With r²SCAN, we obtain for Ag<sub>2</sub>ZnPbS<sub>4</sub> (I-4, tetragonal) a cell volume (16 atoms) of 379.5 Å³ and a volume per atom of 23.72 Å³.
Calculations on PbSiO4 (C2221) with PBEsol yield a unit-cell volume (Z = 4) of 361.0 Å³.
Calculations on NiAs-type PtSn (P6<sub>3</sub>/mmc, hexagonal) with LDA yield a unit cell volume of 79.25 Å³ and a number of formula units Z of 2.
With PBEsol, we obtain for YAgTiS<sub>4</sub> (Imma, orthorhombic) a unit cell volume of 593.8 Å³, a number of formula units Z of 4 and a volume per atom of 21.21 Å³.
Calculations on Ba<sub>2</sub>ScBiO<sub>6</sub> (P4/mmm, tetragonal) with PBE yield a cell volume V (10 atoms) of 154.8 Å³.
Calculations on PtBe<sub>12</sub> (I4/mmm, tetragonal) with r²SCAN yield a cell volume (Z = 2) of 218.4 Å³.
With r²SCAN, we obtain for LiAlMo<sub>2</sub>N<sub>4</sub> (P-3m1, trigonal) a volume of the unit cell (Z = 1) of 73.60 Å³.
Calculations on Mg4Pb4TeS3Se4 (P1) with HSE06 yield a unit cell volume of 392.5 Å³ and a number of formula units Z of 1.
Calculations on PtO (P42/mmc) with SCAN yield a cell volume of 50.98 Å³, a number of formula units Z of 2 and a volume per atom of 12.75 Å³.
With PBE, we obtain for CuZr (Pm-3m, cubic) a unit cell volume (2 atoms) of 34.98 Å³.
Calculations on ZrTiNbN<sub>3</sub> (Imm2, orthorhombic) with MACE-MPA-0 (machine-learned potential) yield a unit cell volume of 131.9 Å³ and a number of atoms in the cell of 12.
With r2SCAN+rVV10, we obtain for Al5GaTe6 (Cm) a cell volume of 748.7 Å³, a number of formula units Z of 2 and a volume per atom of 31.20 Å³.